compound  symmetry  method  result
Gd10Si8O3  P6/mmm  r2SCAN  local magnetic moment on O -0.05 μB
Bi3AmS6  P21/m  r²SCAN+rVV10  local magnetic moment on Am 5.92 μB
Li3Ni4FeO8  P-1  r²SCAN+U  local magnetic moment on Fe 3.97 μB
Ca3SiN  Pm-3m  r2SCAN  local magnetic moment on Si 0.33 μB
Li2CaMnCl8  P-1  r²SCAN+U+rVV10  local magnetic moment on Mn 3.16 μB
Sr3CuFe2O9  P-3m1  r²SCAN+U  local magnetic moment on Cu -0.82 μB; local magnetic moment on Fe 3.15 μB
Sb3Br2F16  C2/c  r²SCAN+rVV10  local magnetic moment on Br 0.27 μB
CoNi2B  Cmcm  r2SCAN  local magnetic moment on Co 1.66 μB; local magnetic moment on Ni 0.26 μB; local magnetic moment on B -0.03 μB